Calculated properties

Q: What does r²SCAN with HSE06 band edges give for interstitial S in potassium bismuth copper sulfide (KBi2CuS4) in No. 36 (remark: further charges may be stable)?
A: The transition level ε(-2/0) measured from the VBM is 1.28 eV and the transition level ε(-2/0) measured down from the CBM is 0.22 eV.

Q: What does r²SCAN+U give for LiCoAlF6 in P42nm?
A: The theoretical bandgap energy is 4.11 eV.